First-principles data

Compound; Symmetry; Case; Functional; Remark; Result
largely disordered LuTa/a-HfO₂ gate stack, interfacial oxygen 2 nm⁻²; -; -; r2SCAN with HSE06 band edges; "a learned potential made the glass; doubtful"; hole Schottky barrier 4.387 eV
crystalline Ta₃ScN₄/a-HfSiO₄ gate stack, interfacial oxygen 4.5 nm⁻²; -; -; r2SCAN with HSE06 band edges; "a learned potential made the glass; doubtful"; hole Schottky barrier 3.646 eV
intermetallic Hf₄IrAg; P4/mmm, no. 123; -; Eliashberg theory (on r2SCAN's linear response, with PBEsol's spin-orbit correction); -; "Sommerfeld coefficient γ (r2SCAN, SOC-corrected where applicable) 9.50 mJ/(mol K²); anisotropic Eliashberg Tc (r2SCAN, with any spin-orbit correction) 0.0 K; λep 0.29; superconducting transition temperature from isotropic Eliashberg theory 0.0 K; electron–phonon coupling constant times mean square phonon energy (r2SCAN, including any spin–orbit correction) 51 meV²; logarithmic average phonon frequency ω_log in r2SCAN, including any spin-orbit correction 11.8 meV"
F₁₀SrTe₂; C2/c, no. 15; La_Sr defect, at the chemical potential limit most favorable to the defect; r2SCAN+rVV10 with HSE06 band edges; -; defect formation energy at mid-gap 0.74 eV
magnesium aluminum tungsten nitride MgAl₂WN₄; P6₃/mmc, no. 194; -; HSE06 hybrid DFT; -; ΔHf -1.08 eV atom⁻¹
niobium manganese telluride NbMn₂Te₆; C2/m, no. 12; -0.8% isotropic strain within the (010) plane; HSE06 hybrid DFT; -; theoretical Eg 0.00 eV
Ga₂Mg₂S₄Se; P-3m1, no. 164; F_Se defect; r2SCAN+rVV10 with HSE06 band edges; -; "(1+/0) charge transition level above the VBM 1.31 eV; donor ionization energy (1+/0) 0.03 eV"
manganese(II) carbodiimide (MnCN₂); R-3m, no. 166; -; revPBE0; -; volume 11.9 Å^3/atom
intermetallic La₅MgCu₄; P4/mmm, no. 123; -; r2SCAN meta-GGA; metallic, and in good metals electrons carry most of the heat; "B/G 2.58; longitudinal sound velocity 3.43 km s⁻¹; transverse speed of sound 1.73 km s⁻¹; mean sound velocity vm 1.94 km s⁻¹; Debye temperature TD 196 K; lower limit of lattice thermal conductivity 0.44 W/m-K"
B₄GdO₁₂Sc₃; P-1, no. 2; -; r2SCAN meta-GGA; -; magnetization 0.38 T
NbO₂₄P₆Sb₃; R3, no. 146; -; r2SCAN shifted to the HSE06 gap; -; "n∞ 1.77; high-frequency dielectric constant 3.13; real part of the complex refractive index at 589 nm 1.82; long-wavelength birefringence 0.016; optical birefringence at 589 nm 0.016; direct absorption edge (α = 1 μm⁻¹) 3.02 eV"
intermetallic Zr₂NbZn; P4/mmm, no. 123; (001) slab, terminated by a half-occupied layer of Zn over Zr; r2SCAN meta-GGA; -; γ_surf 1.63 J/m^2
Fe5Si; Immm; -; r2SCAN meta-GGA; -; "largest local moment 2.83 Bohr magnetons; magnetization 2.08 T; absolute spin polarisation at the Fermi level 47 %; energy of the lowest non-ferromagnetic order relative to the ferromagnetic state 47 meV per magnetic atom"
intermetallic Sc₄Rh₃Ir; P4/mmm, no. 123; -; r2SCAN meta-GGA; -; magnetization M 0.00 Bohr magnetons per atom
intermetallic BaLaIn₆; Pmm2, no. 25; -; r2SCAN meta-GGA; -; "electric field gradient (EFG) Vzz at barium nuclei 2.31 ×10²¹ V/m²; asymmetry parameter of the electric field gradient at Ba 0.31; Ba NQCC (absolute value) 13.2 MHz; highest ν_NQR(Ba) 6.70 MHz; electric field gradient (EFG) Vzz at lanthanum nuclei 2.52 ×10²¹ V/m²; asymmetry parameter of the electric field gradient at La 0.47"
PdPt4S5; Cccm; (101) surface; r2SCAN meta-GGA; -; γ_surf 1.08 J/m^2
K₆Na₂MnW₆O₂₄·12H₂O; R-3m, no. 166; -; HSE06 hybrid DFT; -; "bulk modulus K at the HSE06 level 33 GPa; shear modulus calculated with the HSE06 hybrid functional 12 GPa; Young's modulus calculated with HSE06 32 GPa"
UBiSb; P4/nmm; -; r2SCAN+rVV10; -; "Sb NQCC (absolute value) 153 MHz; highest ν_NQR(Sb) 42.7 MHz"
intermetallic SrLa₅Al₃; P6₃/mcm, no. 193; -; r2SCAN meta-GGA; -; "wavelength of the dip in R(λ) 540 nm; reflectance at the dip 58 %"
intermetallic HfPtCuGa; F-43m, no. 216; -; r2SCAN meta-GGA; -; "Hf 5d orbital occupancy per atom 3.2; EF-referenced center of mass of the occupied Hf 5d partial DOS -3.17 eV; Pt 5d orbital occupancy per atom 8.9; EF-referenced center of mass of the occupied Pt 5d partial DOS -4.20 eV; Cu 3d orbital occupancy per atom 9.7; EF-referenced center of mass of the occupied Cu 3d partial DOS -3.36 eV"
In₀.₅Ga₀.₅P/GaAs(001) heterojunction with an interfacial H interstitial; -; 1.56×10¹⁴/cm²; r2SCAN meta-GGA; -; "segregation energy from bulk GaAs -0.21 eV; segregation energy from bulk In₀.₅Ga₀.₅P 0.05 eV; partitioning energy (bulk In₀.₅Ga₀.₅P minus bulk GaAs) -0.26 eV; change in the band offsets of In₀.₅Ga₀.₅P relative to GaAs 0.02 eV"
cesium potassium indium oxide CsK₂InO₃; C2/m, no. 12; -; r2SCAN meta-GGA; -; "conduction-band effective mass at 8° from [101] 0.41 m0; effective electron mass in the b direction 0.43 m0; conduction-band effective mass at 5° from [10−1] 0.50 m0"
tin titanium oxide SnTi₂O; Cmmm, no. 65; -; MACE-MPA-0 (machine-learned potential); -; wavenumber of the lowest-lying optical phonon at the Brillouin zone centre (negative if imaginary) 23.36 cm^-1
Ga5Al2P3Sb4; R3m; -3% biaxial strain in the (0001) plane; DFT (PBEsol); "doubtful: differences from other cells or methods may come from unequal k-meshes, smearings or other settings; without LO-TO splitting"; ω_max(Γ) 431 cm^-1